Computed values

Ac2CuCoO6 in C2/m, no. 12 / r2SCAN+U / Cu-site μ_spin magnitude (incl. SOC): 0.86 μB / Co-site μ_spin magnitude (incl. SOC): 2.75 μB / net spin moment with SOC: 2.00 μB per formula unit
Rb3Pt2O6 in R-3, no. 148 / DFT-r2SCAN / Pt-site μ_spin magnitude (incl. SOC): 0.00 μB / net spin moment with SOC: 0.00 μB per formula unit